{"formula": "Be2ZnCd3O6", "sg": "P1", "xc": "GGA-PBEsol", "unit cell volume [Å³]": 139.2, "number of formula units Z": 1}
{"formula": "aluminium (Al)", "sg": "I4/mmm, no. 139", "xc": "CHGNet 0.3.0 (machine-learned potential)", "unit cell volume (4 atoms) [Å³]": 74.24}
{"formula": "Sc-Ti compound ScTi5", "sg": "P-62m, no. 189", "xc": "LAK", "unit cell volume [Å³]": 114.4, "number of formula units Z": 1}
{"formula": "TiPtS2Se2", "sg": "P-3m1, no. 164", "xc": "PBE+D3(BJ)", "unit cell volume (6 atoms) [Å³]": 115.0}
{"formula": "Ba4Ag8SnBiAs6", "sg": "I-42m, no. 121", "xc": "GGA-PBEsol", "unit cell volume [Å³]": 941.4, "number of atoms in the cell": 40}
{"formula": "Ba2CO4", "sg": "Pnma, no. 62", "xc": "r²SCAN", "unit cell volume (Z = 4) [Å³]": 395.9}
{"formula": "Ti-Ru-Al compound TiRu5Al4", "sg": "P4/mmm, no. 123", "xc": "r²SCAN", "unit cell volume [Å³]": 135.1, "number of atoms in the cell": 10}
{"formula": "Ta-Mn-Ni compound TaMnNi2", "sg": "I4/mmm, no. 139", "xc": "GGA-PBE", "unit cell volume [Å³]": 102.0, "number of formula units Z": 2}
{"formula": "CsCl-type titanium monoaluminide", "xc": "SevenNet-l3i5 (machine-learned potential)", "unit cell volume [Å³]": 32.31, "number of formula units Z": 1}
{"formula": "Ti5Ge3", "sg": "P63/mcm", "xc": "MACE-MPA-0 (a learned potential that was trained on PBE), at its own relaxed structure and not DFT's", "unit cell volume (16 atoms) [Å³]": 260.0}
{"formula": "TaGeSb", "sg": "P4/nmm, no. 129", "xc": "revTPSS", "unit cell volume [Å³]": 112.9, "number of formula units Z": 2}
{"formula": "Ru-Rh-Co-Al compound RuRhCo2Al4", "sg": "I4/mmm, no. 139", "xc": "HSE12s", "unit cell volume (16 atoms) [Å³]": 192.5}
{"formula": "cerium palladium oxide (CePd6O8)", "sg": "Fm-3m, no. 225", "xc": "r²SCAN", "unit cell volume [Å³]": 896.4, "number of atoms in the cell": 60}
{"formula": "chromium iron nickel phosphide (Cr2Fe3Ni9P7)", "sg": "P-6, no. 174", "xc": "r²SCAN", "unit cell volume (Z = 1) [Å³]": 236.9, "volume per atom [Å³]": 11.28}
{"formula": "Cr4ZnSiB4", "sg": "Cmmm, no. 65", "xc": "r²SCAN", "unit cell volume (20 atoms) [Å³]": 181.4}
{"formula": "Cs2MgPbCl6", "sg": "Fm-3m", "xc": "PET-MAD-S 1.6 (machine-learned potential)", "unit cell volume [Å³]": 1231, "number of atoms in the cell": 40, "volume per atom [Å³]": 30.77}
{"formula": "CdI2-type hafnium(IV) telluride", "xc": "r2SCAN+D3(BJ)", "unit cell volume (3 atoms) [Å³]": 92.11}
{"formula": "ordered In0.4Ga0.6As", "sg": "C2, no. 5", "xc": "vdW-DF", "unit cell volume (20 atoms) [Å³]": 558.1}
{"formula": "Ta2NbWRu2", "sg": "Cmmm", "xc": "PET-OMAD-S (machine-learned potential)", "unit cell volume [Å³]": 189.9, "number of formula units Z": 2}
{"formula": "Ti-Cr-Mo compound Ti2Cr3Mo", "sg": "R-3m, no. 166", "xc": "LDA", "unit cell volume (hexagonal axes, 18 atoms) [Å³]": 242.5}
{"formula": "cadmium metastannate (CdSnO3)", "sg": "C2/m, no. 12", "xc": "optB88-vdW", "unit cell volume (20 atoms) [Å³]": 284.3}
{"formula": "In3AsTe2I2", "sg": "P3m1", "xc": "r2SCAN+rVV10", "unit cell volume (Z = 1) [Å³]": 291.8}
{"formula": "Fe4Co3Mn", "sg": "P4/mmm", "xc": "AM05", "unit cell volume (Z = 1) [Å³]": 87.01}
{"formula": "bismuth sulphide (Bi2S3)", "sg": "C2/m, no. 12", "xc": "r2SCAN+rVV10", "unit cell volume (Z = 6) [Å³]": 781.8}
{"formula": "Mn2WCo3Pt3Ni3", "sg": "P-1, no. 2", "xc": "r²SCAN", "unit cell volume [Å³]": 153.5, "number of atoms in the cell": 12}
{"formula": "strontium niobium oxide (Sr2Nb3O8)", "sg": "C2/m, no. 12", "xc": "r²SCAN", "unit cell volume (26 atoms) [Å³]": 372.6, "volume per atom [Å³]": 14.33}
{"formula": "potassium silver cadmium sulfide (KAgCd3S4)", "sg": "Cm, no. 8", "xc": "r²SCAN", "unit cell volume [Å³]": 459.9, "number of formula units Z": 2, "volume per atom [Å³]": 25.55}
{"formula": "fcc wolfram", "xc": "LDA", "unit cell volume [Å³]": 62.81, "number of atoms in the cell": 4}
{"formula": "barium silver oxide (BaAg2O4)", "sg": "I4_1/a, no. 88", "xc": "r²SCAN", "unit cell volume (Z = 4) [Å³]": 422.8}
{"formula": "strontium copper zirconium oxide (SrCu3Zr4O12)", "sg": "Im-3, no. 204", "xc": "r²SCAN", "unit cell volume (40 atoms) [Å³]": 474.8}
{"formula": "Ba2CuAl", "sg": "R3m", "xc": "r2SCAN+SOC", "unit cell volume (hexagonal axes, 12 atoms) [Å³]": 480.3}
{"formula": "yttrium nickel silicide (YNi2Si2)", "sg": "I4/mmm, no. 139", "xc": "r²SCAN", "unit cell volume (10 atoms) [Å³]": 147.9}